According to r2SCAN meta-GGA, SnAu2Sc (Cmcm, #63) has a real relative permittivity (n² − k²) at 633 nm of -5.5 and an Im(ε) at 633 nm of 28.